Calculated properties

Crystal  Symmetry  Method  Result
Ba2CdN2  I4/mmm  DFT-PBEsol  conventional cell volume 233.0 Å³; number of formula units Z 2; volume per atom 23.30 Å³
In9B  Pmmn  DFT-r2SCAN  cell volume 1963 Å³; number of atoms in the cell 80
YMg32Rh31Si32  Cm  DFT-PBEsol  unit cell volume 2949 Å³; number of formula units Z 2
NaNbO3  No. 160  DFT-PBEsol  volume of the conventional unit cell (hexagonal axes, 15 atoms) 185.1 Å³; volume per atom 12.34 Å³